Q: What does WC give for La2BiO2 (I4/mmm) (-1.6% biaxial strain in the (001) plane)?
A: The density of electronic states g(E) within roughly 0.2 eV on either side of the Fermi level is 0.155 states/eV per atom.

Q: What does r2SCAN give for TiPt3Ag2 (Cmmm)?
A: The density of electronic states g(E) within roughly 0.2 eV on either side of the Fermi level is 0.414 states/eV per atom.

Q: What does TM give for Cs2CuNiCl6 (P-3m1)?
A: The density of electronic states g(E) within roughly 0.2 eV on either side of the Fermi level is 0.516 states/eV per atom, the spin polarization around the Fermi energy is -99.73 % and the maximum spin magnetic moment on a single atom is 1.540 Bohr magnetons.

Q: What does HISS give for Nb2Rh(101) (I4/mcm) (8.0 Å film)?
A: The density of electronic states g(E) within roughly 0.2 eV on either side of the Fermi level is 0.837 states/eV per atom.

Q: What does SG4 give for Ru2CoCuAl2(101) (P4/mmm) (8.3 Å film)?
A: The density of electronic states g(E) within roughly 0.2 eV on either side of the Fermi level is 1.073 states/eV per atom.

Task: estimate the LDA+SOC result for MoPt3 (R-3m).
Answer: density of electronic states g(E) within roughly 0.2 eV on either side of the Fermi level 0.911 states/eV per atom

Task: estimate the PBEsol result for Ca3MgO (Pm-3m).
Answer: density of electronic states g(E) within roughly 0.2 eV on either side of the Fermi level 0.604 states/eV per atom, polarization-averaged intraband plasma energy 3.588 eV and (ρλ)_avg over directions 17.34 10⁻¹⁶ Ω m²

Task: estimate the r2SCAN+SOC result for Ta3TiVC5 (I4mm).
Answer: density of electronic states g(E) within roughly 0.2 eV on either side of the Fermi level 0.389 states/eV per atom

Q: What does PBEsol give for L21 TiNi2Sn?
A: The density of electronic states g(E) within roughly 0.2 eV on either side of the Fermi level is 0.654 states/eV per atom and the ⟨v_F⟩ is 3.122 10⁵ m/s.

Q: What does HSEsol give for LiTiZnGa (Pmmm)?
A: The density of electronic states g(E) within roughly 0.2 eV on either side of the Fermi level is 0.334 states/eV per atom and the ⟨v_F⟩ is 5.857 10⁵ m/s.

Task: estimate the LAK result for Ge2SnTe4 (C2/m) (-2.4% biaxial strain in the (001) plane).
Answer: density of electronic states g(E) within roughly 0.2 eV on either side of the Fermi level 0.350 states/eV per atom

Task: estimate the HSE12s result for Ti6Al2As (P-62m).
Answer: density of electronic states g(E) within roughly 0.2 eV on either side of the Fermi level 0.522 states/eV per atom

Task: estimate the BEEF-vdW result for RuPt3 (P4/nmm) (at 2.5 GPa).
Answer: density of electronic states g(E) within roughly 0.2 eV on either side of the Fermi level 1.373 states/eV per atom

Q: What does PBEsol give for Y4Rh3Pd (P4/mmm)?
A: The density of electronic states g(E) within roughly 0.2 eV on either side of the Fermi level is 0.529 states/eV per atom, the Hill shear modulus is 35.53 GPa, the E_VRH is 96.67 GPa, the elastic tensor component C11 is 162.2 GPa, the elastic tensor component C12 is 87.88 GPa and the elastic tensor component C13 is 95.30 GPa.

Task: estimate the r2SCAN result for HfRuCu4 (F-43m).
Answer: density of electronic states g(E) within roughly 0.2 eV on either side of the Fermi level 0.856 states/eV per atom, polarization-averaged intraband plasma energy 2.467 eV and (ρλ)_avg over directions 17.98 10⁻¹⁶ Ω m²

Q: What does r2SCAN give for Au (+3% uniaxial strain along [001], other dimensions held)?
A: The density of electronic states g(E) within roughly 0.2 eV on either side of the Fermi level is 0.275 states/eV per atom, the ⟨v_F⟩ is 14.16 10⁵ m/s, the polarization-averaged intraband plasma energy is 9.020 eV, the ab-plane unscreened plasma frequency is 9.011 eV, the ħω_p,c is 9.036 eV and the (ρλ)_avg over directions is 8.664 10⁻¹⁶ Ω m².
Experiment gives unstrained Au (Fm-3m) a plasma energy of 9.06 eV (Drude fit to measured dielectric function), a plasma energy of 8.9 eV (Drude fit with constant interband permittivity) and a plasma energy of 9.1 eV (Drude plasma energy).

Q: What does LDA give for Hf4NbN4 (I4/m) (at 5 GPa)?
A: The density of electronic states g(E) within roughly 0.2 eV on either side of the Fermi level is 0.332 states/eV per atom.

Task: estimate the PBEsol result for BaIrIn2 (Cmcm) (-0.5% biaxial strain in the (001) plane).
Answer: density of electronic states g(E) within roughly 0.2 eV on either side of the Fermi level 0.470 states/eV per atom, strain energy 0.282 meV/atom and direction-averaged in-plane stress σ_ip (positive for tension) -0.247 GPa

Q: What does r2SCAN give for BaCaAg2Sn2 (Imm2) (-2.25% biaxial strain in the (100) plane)?
A: The density of electronic states g(E) within roughly 0.2 eV on either side of the Fermi level is 0.267 states/eV per atom, the strain energy is 7.129 meV/atom and the direction-averaged in-plane stress σ_ip (positive for tension) is -1.873 GPa.

Task: estimate the r2SCAN+SOC result for ScZn2Ge (P4/mmm).
Answer: density of electronic states g(E) within roughly 0.2 eV on either side of the Fermi level 0.262 states/eV per atom and ⟨v_F⟩ 9.080 10⁵ m/s

Q: What does LDA give for MgLaNi2As2 (P-3m1)?
A: The density of electronic states g(E) within roughly 0.2 eV on either side of the Fermi level is 0.490 states/eV per atom.

Task: estimate the HSE12 result for Ag2Cu3Al2 (C2/m) (-3% uniaxial strain along [001]).
Answer: density of electronic states g(E) within roughly 0.2 eV on either side of the Fermi level 0.235 states/eV per atom, strain energy 3.199 meV/atom and σ (uniaxial, tension positive) -1.144 GPa

Q: What does AM05 give for HfTi3C3Si (R3m)?
A: The density of electronic states g(E) within roughly 0.2 eV on either side of the Fermi level is 0.291 states/eV per atom.

Task: estimate the r2SCAN+rVV10 result for the (10-10) surface of La3Pt2NiIn3 (P-62m) (6.6 Å film).
Answer: density of electronic states g(E) within roughly 0.2 eV on either side of the Fermi level 0.764 states/eV per atom